Computed values

1. BaTl₂Te₂ [P-3m1, No. 164]: the RPA on the volume (on r2SCAN's orbitals) volume in the random-phase approximation 40.34 Å^3/atom